Calculations on CsLiInBi in R3m with GGA-PBEsol yield a conventional cell volume (hexagonal axes, Z = 3) of 432.9 Å³.
With SevenNet-l3i5 (machine-learned potential), we obtain for rhombohedral Ba2BiTaO6 a conventional cell volume (hexagonal axes, Z = 3) of 487.2 Å³.
With r²SCAN, we obtain for Sc4Mg23 in No. 216 a conventional cell volume (108 atoms) of 2505 Å³.
With r2SCAN+rVV10, we obtain for Zn3AsICl2 in No. 6 a conventional cell volume (7 atoms) of 185.9 Å³.
Calculations on Sn8Ge7Si in No. 156 with GGA-PBEsol yield a conventional cell volume of 454.3 Å³ and a number of formula units Z of 1.
Calculations on MnSnGe in I4mm with WC yield a conventional cell volume of 103.0 Å³ and a number of atoms in the cell of 6.
Calculations on Zr2V2CN3 in No. 6 with r²SCAN yield a conventional cell volume of 84.55 Å³, a number of formula units Z of 1 and a volume per atom of 10.57 Å³.
With PET-MAD-S 1.6 (machine-learned potential), we obtain for TaNbC2 in No. 187 a conventional cell volume of 52.35 Å³ and a number of formula units Z of 1.
With GGA-PBEsol, we obtain for AgMnInSe3 in No. 1 a conventional cell volume (Z = 1) of 155.2 Å³ and a volume per atom of 25.87 Å³.
With GGA-PBEsol, we obtain for CV2 in No. 60 a conventional cell volume of 127.3 Å³ and a number of atoms in the cell of 12.
With r²SCAN, we obtain for Zn2GaPN4 in No. 82 a conventional cell volume of 169.6 Å³ and a number of formula units Z of 2.
Calculations on TiNbTa4C6 in C2/m with r2SCAN+SOC yield a conventional cell volume (24 atoms) of 263.3 Å³ and a volume per atom of 10.97 Å³.
With revPBE+D3, we obtain for AgVO2(IO3)2 in No. 56 a conventional cell volume (192 atoms) of 2684 Å³.
Calculations on LaNi2Si2 in No. 129 with r²SCAN yield a conventional cell volume of 160.8 Å³ and a number of atoms in the cell of 10.
Calculations on Cd4S2SeTe in No. 156 with GGA-PBEsol yield a conventional cell volume of 222.9 Å³ and a number of formula units Z of 1.
With r²SCAN, we obtain for Hf3GeN in No. 63 a conventional cell volume of 322.4 Å³ and a number of formula units Z of 4.
Calculations on La2CoGa10 in No. 139 with MACE-MPA-0 (machine-learned potential) yield a conventional cell volume (26 atoms) of 506.4 Å³.
Calculations on La2IrAs in No. 225 with r2SCAN+rVV10 yield a conventional cell volume of 388.6 Å³ and a number of atoms in the cell of 16.
With PET-OMat-S (machine-learned potential), we obtain for scandium monotelluride (ScTe) in No. 225 a conventional cell volume of 205.0 Å³, a number of atoms in the cell of 8 and a volume per atom of 25.63 Å³.
Calculations on ordered Zn0.75Hg0.25S0.75Se0.25 in No. 38 with Stillinger-Weber (force field) yield a conventional cell volume of 350.2 Å³ and a number of atoms in the cell of 16.
Calculations on InMo3S3 in P63/m with r2SCAN+rVV10 yield a conventional cell volume of 279.3 Å³ and a number of atoms in the cell of 14.
With PBE+D3(BJ), we obtain for K4Zn3CdO6 in P1 a conventional cell volume of 223.8 Å³ and a number of formula units Z of 1.
Calculations on FePd3 in No. 166 with EAM (force field) yield a conventional cell volume (hexagonal axes, 12 atoms) of 168.4 Å³.
With GGA-PBEsol, we obtain for Tl2Te5 in No. 87 a conventional cell volume of 469.5 Å³, a number of formula units Z of 2 and a volume per atom of 33.54 Å³.